At the r²SCAN level, ClH2NdS2 (No. 11) shows an electron effective mass for density of states calculations of 0.71 m_e, an effective conduction band density of states (300 K) of 1.5e+19 per cm³, a gap to the next-higher conduction band of 0.40 eV, an effective mass of a hole (m*h) of 1.1 m_e, a hole DOS mass mdh of 1.2 m_e and a NV (300 K) of 3.3e+19 per cm³.